Computed values

NNp₂ in P3̄m1, No. 164; r2SCAN meta-GGA; formation energy relative to the convex hull 9 meV per atom; crystal binding energy relative to isolated atoms 5.53 eV per atom; DOS at the Fermi level 1.06 per eV per atom; band value of the electronic specific heat coefficient 7.50 mJ/(mol K²); ρ 18.72 g/cm3; formation energy E_f calculated with spin–orbit coupling (SOC) -1.020 eV per atom